Calculated properties

PBEsol+D3(BJ) gives P<sub>S</sub> in Mg<sub>2</sub>OS (space group Pmmn, no. 59) (1 in 8) a total spin moment m<sub>s</sub> of the cell of 0.999 μB and a highest spin moment of any atom of 0.254 μB.

DFT-PBEsol gives O<sub>Cl</sub> (5-fold site) in CuFrCl<sub>3</sub> (space group C2/c, no. 15) (1 in 18) a total spin moment m<sub>s</sub> of the cell of 4.999 μB and a highest spin moment of any atom of 0.507 μB.

hybrid DFT (HSE06) predicts that Ta<sub>Zr</sub> in orthorhombic strontium zirconium oxide (space group Pnma, no. 62) (1 in 8) (remark: doubtful) has a total spin moment m<sub>s</sub> of the cell of 0.000 μB and a highest spin moment of any atom of 0.000 μB.

DFT (r2SCAN) predicts that Ir<sub>Si</sub> (site 2 of 2) in coesite (silicon dioxide) (1 in 8) has a total spin moment m<sub>s</sub> of the cell of 1 μB and a highest spin moment of any atom of 0.477 μB.

HSEsol predicts that Sr<sub>Rb</sub> in BiK<sub>2</sub>Rb (space group Fm-3m, no. 225) (1 in 8) (remark: doubtful) has a total spin moment m<sub>s</sub> of the cell of 1 μB.

DFT-PBEsol predicts that S<sub>O</sub> in Bi<sub>2</sub>GdO<sub>4</sub>Cl (space group P4/mmm, no. 123) (1 in 16) has a total spin moment m<sub>s</sub> of the cell of 28 μB and a highest spin moment of any atom of 6.775 μB.

DFT (r2SCAN) predicts that Va<sub>Mg</sub><sup>0</sup> in Cu<sub>2</sub>MgO<sub>4</sub> (space group I4<sub>1</sub>/amd, no. 141) (28-atom cell) has a total spin moment m<sub>s</sub> of the cell of 2 μB and a highest spin moment of any atom of 0.327 μB.

DFT-PBEsol gives Co<sub>Hf</sub> in hafnium dioxide (space group P4<sub>2</sub>/nmc, no. 137) (12.5% Co) a total spin moment m<sub>s</sub> of the cell of 5 μB and a highest spin moment of any atom of 3.036 μB.

DFT (LDA) gives Cu<sub>Ca</sub> in MnCaF<sub>6</sub> (space group R-3, no. 148) (1 in 4) a total spin moment m<sub>s</sub> of the cell of 12.92 μB and a highest spin moment of any atom of 2.630 μB.

DFT (LDA) predicts that Ru<sub>Rh</sub> in RhZnScO<sub>4</sub> (space group Imma, no. 74) (1 in 4) has a total spin moment m<sub>s</sub> of the cell of 1 μB and a highest spin moment of any atom of 0.664 μB.

hybrid DFT (HSE06) predicts that Au<sub>Ni</sub> in nickel monoxide (space group Fm-3m, no. 225) (12.5% Au) (remark: not the ground state; doubtful) has a total spin moment m<sub>s</sub> of the cell of 11 μB and a highest spin moment of any atom of 1.747 μB.

DFT-PBEsol predicts that S substituting for Cl (site 4 of 4) in KMo2O2Cl7 (space group C2/c) (1 in 14) has a total spin moment m<sub>s</sub> of the cell of 3 μB and a highest spin moment of any atom of 0.427 μB.

vdW-DF2 predicts that Ir substituting for Sr in SrSiO3 (space group Pm-3m) (1 in 8) has a total spin moment m<sub>s</sub> of the cell of 3 μB and a highest spin moment of any atom of 2.298 μB.

DFT (r2SCAN) gives Ru<sub>In</sub> (site 2 of 3) in AlIn<sub>2</sub>P<sub>3</sub> (space group C2, no. 5) (1 in 16) a total spin moment m<sub>s</sub> of the cell of 1 μB and a highest spin moment of any atom of 0.476 μB.

r²SCAN+D3(BJ) predicts that H substituting for O (site 1 of 3) in theta-Al2O3 (space group C2/m) (8.33% H) has a total spin moment m<sub>s</sub> of the cell of 1 μB and a highest spin moment of any atom of 0.090 μB.

DFT-PBEsol gives a neutral nitrogen monovacancy (site 8 of 8) in In₆GaAlN₈ (space group Pm) (32-atom supercell) (remark: doubtful) a total spin moment m<sub>s</sub> of the cell of 0.001 μB and a highest spin moment of any atom of 0.000 μB.

DFT-PBEsol predicts that Sb<sub>Ti</sub> in magnesium hexafluorotitanate (space group R-3, no. 148) (1 in 4) has a total spin moment m<sub>s</sub> of the cell of 1 μB and a highest spin moment of any atom of 0.229 μB.

r²SCAN+rVV10 gives Bi<sub>Sn</sub> in SnTl<sub>2</sub>MgS<sub>4</sub> (space group I-42m, no. 121) (1 in 4) a total spin moment m<sub>s</sub> of the cell of 1 μB and a highest spin moment of any atom of 0.175 μB.

SCAN+rVV10 predicts that a neutral Ge-on-S antisite (next to 1 Cr, 1 Cu and 2 Ge) in CuCrGeS4 (space group C2/m) (28-atom cell) (remark: doubtful: the moment doesn't fit the electron count, so bands are partly filled on this k-mesh) has a total spin moment m<sub>s</sub> of the cell of 1.221 μB and a highest spin moment of any atom of 3.023 μB.

rVV10 predicts that Cd substituting for In (site 3 of 3) in In3GaSe4 (space group P-1) (1 in 12) (remark: doubtful: the moment doesn't fit the electron count, so bands are partly filled on this k-mesh) has a total spin moment m<sub>s</sub> of the cell of 0.522 μB and a highest spin moment of any atom of 0.034 μB.

MS1 gives Na<sub>Al</sub> in magnesium aluminum oxide (space group Cmcm, no. 63) (8.33% Na) a total spin moment m<sub>s</sub> of the cell of 1.999 μB and a highest spin moment of any atom of 0.528 μB.

r²SCAN+D3(BJ) gives Sn<sub>Al</sub> in Al<sub>2</sub>Mg<sub>2</sub>Se<sub>5</sub> (space group P-3m1, no. 164) (1 in 8) (remark: doubtful: the moment doesn't fit the electron count, so bands are partly filled on this k-mesh) a total spin moment m<sub>s</sub> of the cell of 0.556 μB and a highest spin moment of any atom of 0.121 μB.

DFT (r2SCAN) predicts that Rh<sub>Ge</sub> in germanium (space group P-3m1, no. 164) (1 in 36) (remark: doubtful) has a total spin moment m<sub>s</sub> of the cell of 0.250 μB and a highest spin moment of any atom of 0.064 μB.

HSE12 predicts that a neutral K vacancy in KInTe2 (space group I4/mcm) (32-atom cell) (remark: doubtful) has a total spin moment m<sub>s</sub> of the cell of 1 μB.